First-principles data

[r2SCAN meta-GGA] Na2DyTmS4 (P2/m): electron effective mass along the b axis = 0.50 m_0, conduction-band effective mass at 4° from the a axis = 0.51 m_0, electron mass 4° off the ab-plane normal = 0.76 m_0
[r2SCAN meta-GGA] SrPtSn4 (Cmcm): density of states at the Fermi level with spin-orbit coupling = 0.42 per eV per atom
[r2SCAN with HSE06 band edges] Dy3AgGeS7 (P6_3), antisite Dy on the Ge sublattice, in the growth regime where the defect forms most readily (remark: further charges may be stable): charge-state +3 formation energy (E_F at the VB maximum) = 3.36 eV, charge-state +2 formation energy (E_F at the VB maximum) = 3.00 eV, charge-state +1 formation energy (E_F at the VB maximum) = 2.73 eV, charge-state -1 formation energy (E_F at the VB maximum) = 3.46 eV
[HSE06 hybrid DFT] CdZnTe2 (P3m1), Al substitutional on Zn: (+/0) thermodynamic transition level above the valence band edge = 1.67 eV, (+/0) thermodynamic transition level below the conduction band edge = 0.02 eV
[HSE06 hybrid DFT] Mg2GeO4 (Fd-3m), at 5 GPa: cell parameter a = 8.170 Å, ρ = 4.512 g/cm^3, mean NN distance = 1.846 Å, smallest first-neighbour distance of oxygen = 1.767 Å, longest O–neighbour distance in the first coordination sphere = 1.767 Å, ΔV/V_0 = -2.595 % [measured: Mg2GeO4 (spinel, Fd-3m): a = 8.255 Å (high-pressure form); Mg2GeO4 (spinel, Fd-3m) at ambient pressure: density 4.38 g/cm³]
[r2SCAN+U] CuNiF5 (Immm): average volume per atom = 12.0 Å³ per atom
[r2SCAN with HSE06 band edges] anatase TiO2, Br substitutional on O, in the growth regime where the defect forms most readily (remark: further charges may be stable): charge-state 0 formation energy (E_F at the VB maximum) = 3.03 eV
[r2SCAN with spin–orbit coupling] C14H26N2O12Zn (P-1), conduction electrons (remark: The electrons are so heavy that they may hop rather than move in bands, which the calculation assumes): Seebeck coefficient α for a doping density of 1e+18/cm³ at 300 K = -708 uV/K, Seebeck coefficient α for a doping density of 1e+19/cm³ at 300 K = -510 uV/K, Seebeck coefficient α for a doping density of 1e+20/cm³ at 300 K = -310 uV/K, Seebeck coefficient α for a doping density of 1e+21/cm³ at 300 K = -99 uV/K
[DFT-LDA] Sn2GeSi2 (R-3m): ΔH_f = 0.14 eV/atom
[r2SCAN with spin–orbit coupling] C15H14BrN2O3V (Pc): SOC-induced valence-band spin splitting = 4 meV, energy separation of the spin-split conduction bands = 0.00 meV
[HISS] VMnIn2 (F-43m) (remark: without LO-TO splitting): highest optical phonon frequency at Γ = 139 1/cm
[r2SCAN meta-GGA] NaTl2Cu2F6 (C2/m): ΔH_f = -1.88 eV/atom